## Na2BePbP2 (P3m1)
N12 results
C13: 10.94 GPa
C33: 49.33 GPa
C44: 3.26 GPa
ν_VRH: 0.310